{"formula": "a-Zr0.6Ta0.34Si0.06", "xc": "r2SCAN", "remark": "a learned potential made the glass; not converged", "absolute Seebeck coefficient at 300 K [μV/K]": 4.0}